CuLiNa14Si16O16N16 (space group P1) / r²SCAN / net magnetic moment μ: 0.0 μB/atom
UTl2S3 (space group P21/m) / r2SCAN+rVV10 / net magnetic moment μ: 0.0 μB/atom
GaV3C (space group Pm-3m) / TPSS / net magnetic moment μ: 0.3 μB/atom
TlKBr4 (space group Pnma) / r2SCAN+rVV10 / net magnetic moment μ: 0.0 μB/atom
cubic antiperovskite InMn3N / r2SCAN+rVV10 / net magnetic moment μ: 0.7 μB/atom; vs observed: saturation moment per atom 0.618 μB (perovskite, ferromagnetic, per Mn atom)
Pt7Mn (space group Fm-3m) / TPSS (remark: not the ground state) / net magnetic moment μ: 0.7 μB/atom
InAlTe2 (space group P63mc) / r2SCAN+rVV10 / net magnetic moment μ: 0.0 μB/atom
GaSc3CN (space group P-3m1) / r²SCAN / net magnetic moment μ: 0.0 μB/atom
Cu7K40AsO16Se8 (space group P1) / HSEsol / net magnetic moment μ: 0.0 μB/atom
SbAsTe2S (space group P3m1) / r2SCAN+rVV10 / net magnetic moment μ: 0.0 μB/atom
NiCdF4, (010) surface slab, about 10 Å thick ({110} on the underlying tetragonal axes), with Br for the outermost F / HSEsol / net magnetic moment μ: 0.3 μB/atom
Cr2VTiN4 (space group Pmmm) / r²SCAN / net magnetic moment μ: 0.9 μB/atom
In3PdMg6 (space group P21/m) / r²SCAN / net magnetic moment μ: 0.0 μB/atom
FeLaBC (space group P4/nmm) / r²SCAN / net magnetic moment μ: 0.0 μB/atom
In2AgAsTe2 (space group I-4m2) / HSE / net magnetic moment μ: 0.0 μB/atom
CrBaS2 (space group P4/nmm) / r²SCAN / net magnetic moment μ: 0.0 μB/atom
Be4Cu3Pd (space group I4/mmm) / r²SCAN / net magnetic moment μ: 0.0 μB/atom
β-brass (ZnCu) (space group Pm-3m) / r²SCAN / net magnetic moment μ: 0.0 μB/atom
RuCuF6 (space group P-1) / r²SCAN / net magnetic moment μ: 0.4 μB/atom
Cu3Nd3Sb4 (space group I-43d) / r2SCAN+rVV10 (remark: 4f moments left out) / net magnetic moment μ: 0.0 μB/atom
RhRu5Ta6, (100) surface slab, about 12 Å thick ({110} on the underlying tetragonal axes), with Mn for the outermost Ru / r²SCAN / net magnetic moment μ: 0.4 μB/atom
CuPbF6 (space group P-1) / r2SCAN+U / net magnetic moment μ: 0.0 μB/atom
SnHgCs2Te4 (space group Fddd) / r2SCAN+rVV10 / net magnetic moment μ: 0.0 μB/atom
Ca2HgOsO6 (space group R3) / r²SCAN / net magnetic moment μ: 0.0 μB/atom
CoRh(100) surface (space group I41/amd), 7.2 Å film / r²SCAN / net magnetic moment μ: 1.6 μB/atom
ZrBa4O6 (space group I4/mmm) / r²SCAN / net magnetic moment μ: 0.0 μB/atom
IrLi4O4 (space group C2/m) / PBEsol+SOC (remark: not the ground state) / net magnetic moment μ: 0.3 μB/atom
perovskite VMnO3 / r²SCAN / net magnetic moment μ: 1.2 μB/atom
AlCo2Si (space group Fm-3m), spins ferromagnetic / HSE / net magnetic moment μ: 0.3 μB/atom
ZnCu2SiTe2S2 (space group C2) / r2SCANh / net magnetic moment μ: 0.0 μB/atom
Ir2MnGe (space group Fm-3m), on the lattice of ZnIr2Ge / r²SCAN / net magnetic moment μ: 1.3 μB/atom
Li2ZnGa2O5 (space group Cm) / HSE / net magnetic moment μ: 0.0 μB/atom